First-principles data

Compound & Symmetry & Functional & Result \\
\hline
orthorhombic Cd2 Mg3 O5 & Immm & DFT-PBEsol & unit cell volume 218.1 Å³; number of formula units Z 2 \\
hR3-calcium disilicide & - & MACE-MPA-0 (machine-learned potential) & unit cell volume (hexagonal axes, Z = 3) 197.9 Å³ \\
monoclinic Li2 Nb1 O6 Ta1 & C2 & r2SCAN+rVV10 & unit cell volume 234.6 Å³; number of formula units Z 2; volume per atom 11.73 Å³ \\
orthorhombic S3 Se2 Sn4 Sr1 & Immm & DFT-r2SCAN & cell volume (20 atoms) 529.3 Å³ \\
cubic Laves phase Mg2La & - & PET-OMAD-S (machine-learned potential) & unit-cell volume (Z = 8) 655.5 Å³ \\
orthorhombic Ir1 Pt1 Zr1 & Pnma & DFT-r2SCAN & volume of the unit cell 199.9 Å³; number of atoms in the cell 12 \\
monoclinic Cu1 Se4 V2 & C2/m & PET-OMat-S (machine-learned potential) & unit-cell volume 256.2 Å³; number of atoms in the cell 14; volume per atom 18.30 Å³ \\
Zr4C3S & Cmmm & SevenNet-0 (machine-learned potential) & unit cell volume (Z = 2) 227.8 Å³ \\